Computed values

La2S2Po (C2/m) / DFT (r2SCAN) / volume of the conventional unit cell: 314.0 Å³ / number of atoms in the cell: 10 / volume per atom: 31.40 Å³
Mg3HgO4 (P4/mmm) / DFT (r2SCAN) / volume of the conventional unit cell: 88.61 Å³ / number of formula units Z: 1
CoAl (R-3m) / MACE-MPA-0 (machine-learned potential) / volume of the conventional unit cell (hexagonal axes, Z = 3): 73.17 Å³
MnReBr2Cl4 (C2) / r2SCAN+U / volume of the conventional unit cell (Z = 2): 438.6 Å³ / volume per atom: 27.41 Å³